Computed values

With r²SCAN+U, we obtain for rhombohedral NiReF₆ in #148 a K_0 of 36 GPa.
With HSE06 with spin–orbit coupling, we obtain for holes in BiMgO3 in Pnma a S at carrier concentration 1e+18 cm⁻³ and T = 300 K of 7 μV/K, a S at carrier concentration 1e+19 cm⁻³ and T = 300 K of 9 μV/K, a S at carrier concentration 1e+20 cm⁻³ and T = 300 K of 21 μV/K and a S at carrier concentration 1e+21 cm⁻³ and T = 300 K of 48 μV/K.
Calculations on a-Si₀.₇Ca₀.₃O₁.₇ with r²SCAN+rVV10 (remark: a learned potential made the glass) yield a density of 2.56 g/cm^3.
With HSE06, we obtain for orthorhombic Ti₃SnO₈ in #71 an enthalpy of formation of -2.78 eV/atom.
Calculations on ZrNi2Ag3 in P6/mmm with r²SCAN+rVV10 yield an enthalpy of formation of 0.23 eV/atom.
With r2SCAN, we obtain for monoclinic TaNbVWTe₈ in #8 (+1.5% biaxial strain in the (100) plane) (remark: doubtful) a magnetic moment per atom of 0.13 μB/atom.
With r²SCAN with spin–orbit coupling, we obtain for triclinic CaWON₂ in #1 (remark: The undoped crystal's own electrons and holes change the coefficient by 10 μV/K or more up to 10¹⁸ per cm³ at 900 K, and the second set's often at heavier doping and lower temperature too. Those values hang on the gap, and on giving electrons and holes the same relaxation time. r2SCAN usually makes a gap too narrow. HSE06 gives these bands a gap of 1.62 eV) a conductivity-to-relaxation-time ratio (undoped, most conductive direction, 600 K) of 0.00054 ×10¹⁸ per Ω m s, a conductivity-to-relaxation-time ratio (undoped, most conductive direction, 900 K) of 0.029 ×10¹⁸ per Ω m s, a second-largest eigenvalue of the σ/τ tensor at zero doping and 600 K of 0.00031 ×10¹⁸ per Ω m s, a second-largest eigenvalue of the σ/τ tensor at zero doping and 900 K of 0.015 ×10¹⁸ per Ω m s, a smallest eigenvalue of the σ/τ tensor at zero doping and 600 K of 0.00021 ×10¹⁸ per Ω m s and a smallest eigenvalue of the σ/τ tensor at zero doping and 900 K of 0.011 ×10¹⁸ per Ω m s.
With r2SCAN, we obtain for orthorhombic RuN₂ in #58 (+4.5% uniaxial strain along [001], other dimensions held) a total energy per atom referenced to zero strain of 23.91 meV/atom and a uniaxial stress σ (positive in tension) of 17.93 GPa.
With HSE06, we obtain for C incorporated on the B sublattice neighboring O incorporated on the N sublattice in cubic BN in #216 (remark: C_B–O_N(-3) has rearranged away from the named sites; some electrons of C_B–O_N(-3) may be the host's own; shallow levels aren't counted) a lowest stable net charge of -3 e.
With r2SCAN, we obtain for the (101) surface of LuTiSi in P4/nmm (ending in Lu over Lu) a work function Φ of 3.33 eV.
Calculations on monoclinic Na₂PbUS₄ in #10 with r2SCAN yield a valence-band separation E_v1 − E_v2 within the VBM spin channel of 0.32 eV.
Calculations on rhombohedral Cr₂(CN₂)₃ in #167 with r2SCAN yield a mean linear expansion coefficient α at 200 K of 3.4 ppm/K, a mean linear expansion coefficient α at 300 K of 4.7 ppm/K, a mean linear expansion coefficient α at 400 K of 5.3 ppm/K, a mean linear expansion coefficient α at 500 K of 5.7 ppm/K, a mean linear expansion coefficient α at 700 K of 6.1 ppm/K and a mean linear expansion coefficient α at 1000 K of 6.4 ppm/K.
Calculations on tetragonal VAl₂ in #141 with r2SCAN yield an unscreened plasma frequency of 2.50 eV, an RMS Fermi velocity of 2.89 ×10⁵ m/s, a resistivity–mean free path product (ρλ) of 23.8 ×10⁻¹⁶ Ω m², a plasma frequency along the direction where it is lowest of 1.71 eV, a plasma frequency along the direction where it is highest of 2.82 eV and a ρλ product along the best axis of 18.4 ×10⁻¹⁶ Ω m².
Calculations on Ca5AsP7 in Cm with evGW0@r²SCAN yield a computed energy gap of 2.13 eV.
Calculations on Zn incorporated on the Na sublattice in monoclinic Na₂CS₃ in #15 (1 in 12) with PBEsol yield a substitutional energy of 1.63 eV.
Calculations on trigonal MnBr₂ in #164 with r²SCAN+U+rVV10 yield a per-axis rms displacement of Mn atoms from equilibrium at 0 K of 0.053 Å and a per-axis rms displacement of Br atoms from equilibrium at 0 K of 0.048 Å.
With HSE06, we obtain for F incorporated on the N sublattice neighboring P incorporated on the N sublattice in wurtzite GaN a defect magnetic moment μ in the q = +2 state of 0 μ_B and a defect magnetic moment μ in the q = 0 state of 0 μ_B.
With r²SCAN+rVV10, we obtain for a film of Fm-3m K₂O(111) on Fm-3m K₂PdCl₆(111) a work per unit area to separate the interface into two free surfaces of 0.687 J m⁻², a shortest interatomic distance across the interface of 2.96 Å and an interface dipole potential of -3.77 eV.
Calculations on trigonal HgMn₃Se₃Te in #156 with PBEsol (remark: not the ground state) yield a G_Hill of 11.84 GPa, an isotropic Young's modulus in the Voigt–Reuss–Hill (VRH) scheme of 32.77 GPa, an elastic constant C11 of 64.29 GPa, an elastic constant C12 of 41.06 GPa, an elastic constant C13 of 37.26 GPa and an elastic constant C33 of 62.02 GPa.
Calculations on a (10-11)-oriented trigonal BaGe₄O₉ surface in #150 (outermost layer a half layer of O, subsurface Ge₂O₃, from the bulk band edges) with HSE06 yield a surface electron affinity (EA) of 3.49 eV.
Calculations on a film of R-3m Sb(0001) on R-3m Ba₃Nb₂O₈(0001) with r²SCAN+rVV10 yield a shortest interatomic distance across the interface of 3.57 Å and an interface dipole potential of 0.64 eV.
Calculations on CaC2S2O6F6 in R-3 with r²SCAN+rVV10 yield a density of 2.28 g/cm^3, an energy relative to competing phases of 152 meV/atom and a cohesive energy of the solid of 4.59 eV/atom.
With r2SCAN, we obtain for tetragonal HfZrCo₂ in #123 an ε″ (interband, 3 eV) of 19 and an ε″ (interband, 5 eV) of 13.
With r²SCAN+rVV10, we obtain for a film of P4₂/nmc Zn₃P₂(101) on C2/c PrNbO₄(22-1) a work per unit area to separate the interface into two free surfaces of 0.964 J m⁻², a shortest interatomic distance across the interface of 1.94 Å and an interface dipole potential of 0.377 eV.